Q: What does DD-RSH-CAM give for S vacancy in Cu2BeSiS4 (I-42m)?
A: The transition level (0/2+) above Ev is 0.22 eV, the transition level (0/2+) below Ec is 3.07 eV, the acceptor ionization energy (-/0) is 2.33 eV, the acceptor level (-/0) below Ec is 0.96 eV, the double acceptor level (2-/-) above Ev is 2.51 eV and the double acceptor level (2-/-) below Ec is 0.77 eV.

Q: What does r²SCAN give for a substitutional Gd impurity at the Hf site in O-Hf glass (33.3 at.% Hf, balance O) (mean across sites) (remark: the same calculation in HSE06 failed its lab check; a learned potential made the glass)?
A: The acceptor ionization energy (-/0) is 0.53 eV.

Q: What does PBE0 give for a substitutional Fe impurity at the Ga site adjacent to a substitutional C impurity at the O site in β-gallium oxide (C2/m, no. 12)?
A: The transition level (+/3+) above Ev is 2.81 eV, the donor level (0/+) above Ev is 3.07 eV, the acceptor ionization energy (-/0) is 3.80 eV and the double acceptor level (2-/-) above Ev is 4.55 eV.

Task: estimate the r²SCAN with HSE06 band edges result for a substitutional Pm impurity at the Mg site in α-magnesium nitride (remark: further charges may be stable; 4f levels left out).
Answer: donor level (0/+) above Ev 2.72 eV and donor ionization energy (0/+) 0.03 eV

Q: What does r²SCAN with HSE06 band edges give for the F self-interstitial in monoclinic Ba3 F3 N1 (P21/m, no. 11) (remark: further charges may be stable)?
A: The acceptor ionization energy (-/0) is 0.69 eV and the acceptor level (-/0) below Ec is 1.59 eV.

Q: What does HSE give for Ga vacancy in CdGa4Sb4Se (R3m) (site 3a at 0 0 0.4)?
A: The triple acceptor level (3-/2-) above Ev is 0.75 eV and the triple acceptor level (3-/2-) below Ec is 0.04 eV.

Q: What does r²SCAN with HSE06 band edges give for a missing O atom in triclinic Ag1 Bi3 O10 P2 (P1, no. 1) (position 1a, x/a = 0.82, y/b = 0.35, z/c = 0.01) (remark: further charges may be stable)?
A: The transition level (0/2+) above Ev is 1.87 eV and the transition level (0/2+) below Ec is 1.85 eV.

Task: estimate the r²SCAN result for a substitutional Hf impurity at the Zr site adjacent to a substitutional Al impurity at the Zr site in baddeleyite (zirconia).
Answer: acceptor ionization energy (-/0) 0.24 eV

Q: What does r²SCAN+rVV10 with HSE06 band edges give for the Mg self-interstitial in rhombohedral Bi3 La1 Mg3 (R-3, no. 148) (remark: further charges may be stable)?
A: The double donor level (+/2+) above Ev is 0.98 eV, the double donor level (+/2+) below Ec is 0.06 eV, the donor level (0/+) above Ev is 1.03 eV and the donor ionization energy (0/+) is 0.01 eV.

Task: estimate the r²SCAN with HSE06 band edges result for Al on Zn's site in MgZn2S3 (Imm2).
Answer: donor level (0/+) above Ev 3.64 eV and donor ionization energy (0/+) 0.05 eV

Q: What does DD-RSH-CAM give for a substitutional Sr impurity at the Ca site in cotunnite-type calcium hydride?
A: The transition level (0/2+) above Ev is 1.51 eV and the transition level (0/2+) below Ec is 3.52 eV.

Q: What does HSE give for a substitutional Cl impurity at the O site in zinc rhodium oxide spinel?
A: The donor level (0/+) above Ev is 2.27 eV, the donor ionization energy (0/+) is 0.63 eV, the acceptor ionization energy (-/0) is 2.90 eV and the acceptor level (-/0) below Ec is 0.00 eV.

Q: What does DD-RSH-CAM give for a substitutional F impurity at the Se site in tetragonal Li8 N2 Se1 (I41md, no. 109)?
A: The donor level (0/+) above Ev is 2.22 eV, the donor ionization energy (0/+) is 1.51 eV, the acceptor ionization energy (-/0) is 3.06 eV and the acceptor level (-/0) below Ec is 0.67 eV.

Q: What does DD-RSH-CAM give for antisite Ca on the La sublattice in rhombohedral Ca2 La1 Nb1 O6 (R3, no. 146) (remark: further charges may be stable)?
A: The transition level (-/+) above Ev is 1.89 eV and the transition level (-/+) below Ec is 4.79 eV.

Q: What does HSE give for a substitutional Zr impurity at the Al site adjacent to a substitutional Ca impurity at the Al site in AlN (aluminum nitride) (remark: at or just beyond a band edge in HSE06)?
A: The double acceptor level (2-/-) above Ev is 5.62 eV and the double acceptor level (2-/-) below Ec is -0.02 eV.

Task: estimate the r²SCAN with HSE06 band edges result for a substitutional Mg impurity at the Dy site in cubic Ba2 Dy1 O6 Sb1 (Fm-3m, no. 225) (remark: 4f levels left out).
Answer: acceptor ionization energy (-/0) 0.84 eV and acceptor level (-/0) below Ec 4.79 eV

Q: What does r²SCAN with HSE06 band edges give for antisite N on the Si sublattice in monoclinic N10 Si7 Sr1 (Pc, no. 7) (position 2a, x/a = 0.65, y/b = 0.38, z/c = 0.28) (remark: further charges may be stable)?
A: The donor level (0/+) above Ev is 1.32 eV, the donor ionization energy (0/+) is 4.00 eV, the acceptor ionization energy (-/0) is 2.63 eV, the acceptor level (-/0) below Ec is 2.69 eV, the double acceptor level (2-/-) above Ev is 3.17 eV and the double acceptor level (2-/-) below Ec is 2.16 eV.

Task: estimate the r²SCAN with HSE06 band edges result for the Cu self-interstitial in triclinic Cu1 O6 Y3 (P-1, no. 2) (remark: further charges may be stable).
Answer: triple donor level (2+/3+) above Ev 0.52 eV, triple donor level (2+/3+) below Ec 1.74 eV, double donor level (+/2+) above Ev 1.48 eV and double donor level (+/2+) below Ec 0.78 eV

Task: estimate the HSE result for a missing O atom in monoclinic YNbO4 (yttrium niobate) (C2/m, no. 12) (Wyckoff position 4i (0.13, 0, 0.97)) (remark: further charges may be stable; By its imaginary polar vibration the perfect crystal would distort at 0 K, and these numbers are for the undistorted form).
Answer: transition level (0/2+) above Ev 4.14 eV and transition level (0/2+) below Ec 0.72 eV

Task: estimate the HSE result for the Hf self-interstitial in Ruddlesden-Popper Sr2HfO4 (remark: The perfect crystal gains by a distortion that a defect or a carrier set off in another calculation, so it is probably unstable at 0 K, and these numbers are for the undistorted form).
Answer: transition level (2+/4+) above Ev 3.92 eV and transition level (2+/4+) below Ec 1.35 eV

Task: estimate the HSE result for a missing S atom in tetragonal Bi1 Cu2 La1 O2 S2 (P4mm, no. 99) (position 1a, x/a = 0, y/b = 0, z/c = 0.51) (remark: further charges may be stable).
Answer: transition level (0/2+) above Ev 0.74 eV and transition level (0/2+) below Ec 0.67 eV

Task: estimate the r²SCAN+rVV10 with HSE06 band edges result for a substitutional Mg impurity at the Na site in tetragonal Na1 Rb1 S1 (P4/nmm, no. 129) (remark: further charges may be stable).
Answer: donor level (0/+) above Ev 3.39 eV and donor ionization energy (0/+) 0.08 eV

Q: What does DD-RSH-CAM give for a missing Zn atom in rhombohedral O1 P1 Y1 Zn1 (R-3m, no. 166) (remark: further charges may be stable)?
A: The transition level (2-/2+) above Ev is 0.10 eV and the transition level (2-/2+) below Ec is 2.19 eV.

Q: What does r²SCAN with HSE06 band edges give for Al on Zr's site in CaZrGeO5 (P-1) (site 1a at 0 0 0) (remark: further charges may be stable)?
A: The acceptor ionization energy (-/0) is 1.82 eV and the acceptor level (-/0) below Ec is 3.84 eV.

Task: estimate the HSE result for O on Se's site in La2O2Se (P-3m1).
Answer: acceptor ionization energy (-/0) 3.28 eV and acceptor level (-/0) below Ec 0.10 eV

Task: estimate the DD-RSH-CAM result for interstitial H in monoclinic Mg2 O7 Te2 (Cm, no. 8).
Answer: transition level (-/+) above Ev 4.04 eV and transition level (-/+) below Ec 2.11 eV

Task: estimate the HSE result for a substitutional Br impurity at the S site in cubic sodium sulfide.
Answer: donor level (0/+) above Ev 3.42 eV and donor ionization energy (0/+) 0.11 eV

Task: estimate the r²SCAN with HSE06 band edges result for a missing Pd atom in orthorhombic Mg1 O6 Pd1 Pt2 (Cmmm, no. 65).
Answer: acceptor ionization energy (-/0) 0.31 eV, acceptor level (-/0) below Ec 1.86 eV, double acceptor level (2-/-) above Ev 0.74 eV and double acceptor level (2-/-) below Ec 1.43 eV

Q: What does DD-RSH-CAM give for a substitutional Al impurity at the Zn site in tetragonal Mg2 S4 Se1 Zn3 (I-4m2, no. 119) (position 2a, x/a = 0, y/b = 0, z/c = 0)?
A: The donor level (0/+) above Ev is 4.20 eV and the donor ionization energy (0/+) is 0.05 eV.

Task: estimate the r²SCAN+rVV10 with HSE06 band edges result for a missing N atom in monoclinic C10H8Dy2N4O14S (C2/c, no. 15) (Wyckoff position 8f (0.11, 0.29, 0.11)) (remark: 4f levels left out).
Answer: donor level (0/+) above Ev 0.94 eV, donor ionization energy (0/+) 3.57 eV, acceptor ionization energy (-/0) 3.37 eV and acceptor level (-/0) below Ec 1.15 eV

Task: estimate the r²SCAN with HSE06 band edges result for a substitutional Br impurity at the Se site in hexagonal zinc selenide.
Answer: donor level (0/+) above Ev 2.43 eV and donor ionization energy (0/+) 0.02 eV

Q: What does HSE give for a substitutional Si impurity at the P site in skutterudite iridium triphosphide?
A: The acceptor ionization energy (-/0) is 0.00 eV and the acceptor level (-/0) below Ec is 0.72 eV.